CuNi2Sc6 in Immm / r2SCAN / interband ε2 (3 eV): 11 / interband ε2 (5 eV): 5.6
HgCuKS2 in P2/c / r²SCAN+rVV10 shifted to the HSE06 gap / calculated onset above band gap: 0.51 eV / onset of direct absorption at 10 per μm: 3.31 eV / direct absorption at 589 nm: 0.00 per μm / efficiency of an ideal solar cell 0.5 μm thick by direct absorption: 3.8 %
β′-Mg9Si5, T/K = 600 / r2SCAN / cubic forces at classical thermal displacements percent of harmonic: 29 / four phonon percent of heat carrying phonons scattering: 11 / tunnelling percent of conductivity: 38
Sn2InI5 in I4/mcm / r²SCAN+rVV10 / mean Bader basin volume (In): 30.8 Å³ / mean Bader basin volume (Sn): 25.0 Å³ / mean Bader basin volume (I): 42.4 Å³
PtNbB in Cmcm / r²SCAN+D3(BJ) / density of states within about 0.4 eV of the Fermi level: 0.374 states/eV per atom
C10H11BrO3 in Cc / r²SCAN+rVV10 / bulk over shear modulus: 2.24 / longitudinal sound speed: 3.38 km/s / transverse sound speed: 1.79 km/s / mean sound speed: 2.00 km/s / Debye temperature: 283 K / minimum lattice thermal conductivity: 0.87 W/(m K)
BiLuBa2O6 in R-3 / HSE06 / calculated band gap: 3.38 eV
glassy In2O3-Al2O3-SnO2 (molar ratio 50.8:18.6:30.5) / r²SCAN+rVV10 (remark: a learned potential made the glass) / density: 6.225 g/cm³ / Young's modulus: 117.092 GPa / mean coordination of the cations: 5.487 / mean bond length: 2.078 Å / formation energy: -2.086 eV/atom
LiSiBO4 in R3, (01-12) face / r2SCAN / surface energy: 1.27 J/m2
CdAg4Si2S7 in Cc, Cd antisite on the Ag site, Wyck. 4a, frac. coords. 0.07 0.29 0.36, most defect-favoring growth limit / r²SCAN with HSE06 band edges / formation energy with Fermi level at valence band top (charge +1): -0.61 eV / formation energy with Fermi level at valence band top (charge 0): 1.73 eV / formation energy with Fermi level at valence band top (charge -1): 4.38 eV
Al2Mg6Ba in P4/mmm / r2SCAN / resistivity times mean free path along worst axis: 17.9 ×10⁻¹⁶ Ω m²
NaSnP in R3m / r²SCAN+rVV10 / energy of formation: -0.37 eV/atom
amorphous Al68Si32 oxide / r²SCAN+rVV10 (remark: a learned potential made the glass) / Cahill-Pohl minimum thermal conductivity at 300 K: 1.3 W/(m K) / Cahill-Pohl minimum thermal conductivity at high temperature: 1.6 W/(m K) / longitudinal speed of sound: 7.21 km/s / transverse speed of sound: 4.03 km/s
In3Se4 in R-3m / r²SCAN+rVV10 (remark: without LO-TO splitting) / top optical phonon: 201 cm-1
Ca2B5 in C2/c / r2SCAN / reflectance (450 nm): 35 % / reflectance (550 nm): 37 % / reflectance (633 nm): 37 % / reflectance (650 nm): 36 %
YbRhIn5 in P4/mmm / MGGAC (remark: doubtful) / density of states within about 0.4 eV of the Fermi level: 0.361 states/eV per atom
Hf2ScB2N2 in R-3m / optB86b-vdW / energy of formation: -1.63 eV/atom
Ru5Sc6Si in Cmmm / r2SCAN / states at the Fermi level per eV per atom of its element (Sc 3d): 0.36 / states at the Fermi level per eV per atom of its element (Ru 4d): 0.35 / states at the Fermi level per eV per atom of its element (Si 3p): 0.27
glassy SiO2-Al2O3-CaO (molar ratio 69.8:18.3:11.8) / r²SCAN+rVV10 (remark: a learned potential made the glass; this method failed its lab check; its conductivities tend to be low) / Allen-Feldman thermal conductivity at 300 K: 0.878 W/(m K) / thermal diffusivity at 300 K: 0.481 mm²/s
Mo2V3 in R-3m, at p = 12 GPa / HSE06 / density of states within about 0.2 eV of the Fermi level: 0.530 states/eV per atom
RhTi4Zr in C2/m / r2SCAN / elastic constant (C44): 56.6 GPa / elastic constant (C55): 58.8 GPa / elastic constant (C66): 66.4 GPa / elastic constant (C15): 7.3 GPa / elastic constant (C25): -8.6 GPa / elastic constant (C35): -10.7 GPa
BaKAs in P6_3/mmc / r²SCAN+SOC / valence spin splitting: 0.00 meV / valence spin splitting coefficient α: 0.00 eV Å / conduction spin splitting: 0.00 meV / conduction spin splitting coefficient α: 0.00 eV Å
BaTlSBr in R3m / HSE06 / calculated least direct gap: 3.42 eV / calculated band gap with spin-orbit coupling: 3.27 eV / calculated least direct gap with spin-orbit coupling: 3.27 eV
AgCoTi4 in P4/mmm / SevenNet-l3i5 (machine-learned potential) / lowest optical phonon at the zone centre (negative if imaginary): 80.09 cm⁻¹